Simulation summary

C1b MnPtSn by r²SCAN → single-axis rms displacement u$_{rms}$ (Mn, 0 K) 0.046 Å, single-axis rms displacement u$_{rms}$ (Pt, 0 K) 0.032 Å, single-axis rms displacement u$_{rms}$ (Sn, 0 K) 0.036 Å
La$_{2}$FeSbO$_{7}$ in Imma by r²SCAN+U → single-axis rms displacement u$_{rms}$ (La, 0 K) 0.035 Å, single-axis rms displacement u$_{rms}$ (Fe, 0 K) 0.040 Å, single-axis rms displacement u$_{rms}$ (Sb, 0 K) 0.028 Å, single-axis rms displacement u$_{rms}$ (O, 0 K) 0.056 Å
Tl$_{2}$Ni(H$_{2}$P$_{2}$O$_{7}$)$_{2}$·2H$_{2}$O in P$\bar{1}$ by r²SCAN+U+rVV10 → single-axis rms displacement u$_{rms}$ (Tl, 0 K) 0.047 Å, single-axis rms displacement u$_{rms}$ (Ni, 0 K) 0.044 Å, single-axis rms displacement u$_{rms}$ (H, 0 K) 0.130 Å, single-axis rms displacement u$_{rms}$ (P, 0 K) 0.046 Å, single-axis rms displacement u$_{rms}$ (O, 0 K) 0.067 Å
PtGaTaO$_{6}$ in P4$_{2}$nm by r²SCAN → single-axis rms displacement u$_{rms}$ (Pt, 0 K) 0.024 Å, single-axis rms displacement u$_{rms}$ (Ga, 0 K) 0.036 Å, single-axis rms displacement u$_{rms}$ (Ta, 0 K) 0.027 Å, single-axis rms displacement u$_{rms}$ (O, 0 K) 0.052 Å
LaCo$_{2}$As$_{2}$ in I4/mmm by r²SCAN → single-axis rms displacement u$_{rms}$ (La, 0 K) 0.035 Å, single-axis rms displacement u$_{rms}$ (Co, 0 K) 0.043 Å, single-axis rms displacement u$_{rms}$ (As, 0 K) 0.039 Å
TbRhO3 in Pnma by r²SCAN → single-axis rms displacement u$_{rms}$ (Tb, 0 K) 0.031 Å, single-axis rms displacement u$_{rms}$ (Rh, 0 K) 0.029 Å, single-axis rms displacement u$_{rms}$ (O, 0 K) 0.054 Å
CuGaCr$_{4}$S$_{8}$ in F$\bar{4}$3m by r²SCAN → single-axis rms displacement u$_{rms}$ (Cu, 0 K) 0.048 Å, single-axis rms displacement u$_{rms}$ (Ga, 0 K) 0.040 Å, single-axis rms displacement u$_{rms}$ (Cr, 0 K) 0.041 Å, single-axis rms displacement u$_{rms}$ (S, 0 K) 0.047 Å
Ca2ZnBiAs in P21/m by r²SCAN+rVV10 → single-axis rms displacement u$_{rms}$ (Ca, 0 K) 0.058 Å, single-axis rms displacement u$_{rms}$ (Zn, 0 K) 0.052 Å, single-axis rms displacement u$_{rms}$ (Bi, 0 K) 0.038 Å, single-axis rms displacement u$_{rms}$ (As, 0 K) 0.045 Å
SrCd2As2 in P-3m1 by r²SCAN+rVV10 → single-axis rms displacement u$_{rms}$ (Sr, 0 K) 0.044 Å, single-axis rms displacement u$_{rms}$ (Cd, 0 K) 0.043 Å, single-axis rms displacement u$_{rms}$ (As, 0 K) 0.043 Å
UWB$_{4}$ in Cmmm by r²SCAN → single-axis rms displacement u$_{rms}$ (U, 0 K) 0.024 Å, single-axis rms displacement u$_{rms}$ (W, 0 K) 0.025 Å, single-axis rms displacement u$_{rms}$ (B, 0 K) 0.053 Å
K5NaCe2(SO4)6 in C2/m by r²SCAN+U → single-axis rms displacement u$_{rms}$ (K, 0 K) 0.064 Å, single-axis rms displacement u$_{rms}$ (Na, 0 K) 0.065 Å, single-axis rms displacement u$_{rms}$ (Ce, 0 K) 0.035 Å, single-axis rms displacement u$_{rms}$ (S, 0 K) 0.044 Å, single-axis rms displacement u$_{rms}$ (O, 0 K) 0.065 Å
Ba2YAg5S6 in C2/m by r²SCAN → single-axis rms displacement u$_{rms}$ (Ag, 0 K) 0.051 Å, single-axis rms displacement u$_{rms}$ (Ba, 0 K) 0.040 Å, single-axis rms displacement u$_{rms}$ (Y, 0 K) 0.041 Å, single-axis rms displacement u$_{rms}$ (S, 0 K) 0.054 Å
ordered SrW$_{0.5}$Mo$_{0.5}$O$_{3}$ in P2$_{1}$/c by r²SCAN+U → single-axis rms displacement u$_{rms}$ (Sr, 0 K) 0.041 Å, single-axis rms displacement u$_{rms}$ (W, 0 K) 0.025 Å, single-axis rms displacement u$_{rms}$ (Mo, 0 K) 0.030 Å, single-axis rms displacement u$_{rms}$ (O, 0 K) 0.058 Å
niobium oxyphosphate (NbO(PO$_{4}$)) in P4/n by r²SCAN → single-axis rms displacement u$_{rms}$ (Nb, 0 K) 0.032 Å, single-axis rms displacement u$_{rms}$ (P, 0 K) 0.038 Å, single-axis rms displacement u$_{rms}$ (O, 0 K) 0.059 Å
K$_{4}$U$_{3}$MoO$_{12}$ in I4/mmm by r²SCAN+U → single-axis rms displacement u$_{rms}$ (K, 0 K) 0.060 Å, single-axis rms displacement u$_{rms}$ (U, 0 K) 0.024 Å, single-axis rms displacement u$_{rms}$ (Mo, 0 K) 0.032 Å, single-axis rms displacement u$_{rms}$ (O, 0 K) 0.067 Å
beta-magnesium arsenide in P$\bar{3}$m1 by r²SCAN → single-axis rms displacement u$_{rms}$ (Mg, 0 K) 0.063 Å, single-axis rms displacement u$_{rms}$ (As, 0 K) 0.044 Å